When cubic Laves phase Co₂Yb is calculated with r2SCAN, the mean force-constant self-term for Yb is 115 N/m and the mean force-constant self-term for Co is 101 N/m.
We ran r2SCAN on SrBi2Nb2O9 [Cmc21] and found that its mean force-constant self-term for Sr is 126 N/m, its mean force-constant self-term for Bi is 185 N/m, its mean force-constant self-term for Nb is 483 N/m and its mean force-constant self-term for O is 183 N/m.
We ran r2SCAN on TaCa₂N₃ [Cmc2₁, orthorhombic] and found that its mean force-constant self-term for Ca is 138 N/m, its mean force-constant self-term for Ta is 614 N/m and its mean force-constant self-term for N is 239 N/m.
When ordered Mg₂Ge₀.₅Si₀.₅ [R3̄m, rhombohedral] is calculated with r2SCAN, the mean force-constant self-term for Mg is 74 N/m, the mean force-constant self-term for Ge is 112 N/m and the mean force-constant self-term for Si is 114 N/m.
We ran r2SCAN on Na2UTeO7 [Ama2] and found that its mean force-constant self-term for Na is 41 N/m, its mean force-constant self-term for U is 694 N/m, its mean force-constant self-term for Te is 725 N/m and its mean force-constant self-term for O is 216 N/m.
When K₂B₁₂H₁₂ [Fm3̄, cubic] is calculated with r2SCAN, the mean force-constant self-term for K is 21 N/m, the mean force-constant self-term for B is 446 N/m and the mean force-constant self-term for H is 152 N/m.
When GaFeAg₂O₄ [P3̄m1, trigonal] is calculated with r2SCAN+U, the mean force-constant self-term for Ag is 138 N/m, the mean force-constant self-term for Fe is 238 N/m, the mean force-constant self-term for Ga is 255 N/m and the mean force-constant self-term for O is 206 N/m.
We ran r2SCAN on cubic FeVSb and found that its mean force-constant self-term for V is 131 N/m, its mean force-constant self-term for Fe is 185 N/m and its mean force-constant self-term for Sb is 200 N/m.
We ran r2SCAN+rVV10 on rhombohedral SbI3 [R-3] and found that its mean force-constant self-term for Sb is 85 N/m and its mean force-constant self-term for I is 47 N/m.
We ran r2SCAN+rVV10 on PdN₂O₆ [P2₁/c, monoclinic] and found that its mean force-constant self-term for Pd is 351 N/m, its mean force-constant self-term for N is 901 N/m and its mean force-constant self-term for O is 403 N/m.
We ran r2SCAN on Cu₂Na₂TeO₆ [C2/m, monoclinic] and found that its mean force-constant self-term for Na is 63 N/m, its mean force-constant self-term for Cu is 206 N/m, its mean force-constant self-term for Te is 693 N/m and its mean force-constant self-term for O is 211 N/m.
We ran r2SCAN on kesterite SnZnAg₂S₄ and found that its mean force-constant self-term for Ag is 44 N/m, its mean force-constant self-term for Zn is 102 N/m, its mean force-constant self-term for Sn is 219 N/m and its mean force-constant self-term for S is 132 N/m.
We ran r2SCAN on LiSr₂BeB₃O₈ [P2₁/c, monoclinic] and found that its mean force-constant self-term for Li is 87 N/m, its mean force-constant self-term for Sr is 115 N/m, its mean force-constant self-term for Be is 275 N/m, its mean force-constant self-term for B is 647 N/m and its mean force-constant self-term for O is 351 N/m.
When Ga₄MnO₈ [C2/m, monoclinic] is calculated with r2SCAN+U, the mean force-constant self-term for Mn is 451 N/m, the mean force-constant self-term for Ga is 328 N/m and the mean force-constant self-term for O is 263 N/m.
We ran r2SCAN on SrO₃ [Aea2, orthorhombic] and found that its mean force-constant self-term for Sr is 124 N/m and its mean force-constant self-term for O is 213 N/m.
When Ir₃Cr [Pm3̄m, cubic] is calculated with r2SCAN, the mean force-constant self-term for Cr is 162 N/m and the mean force-constant self-term for Ir is 250 N/m.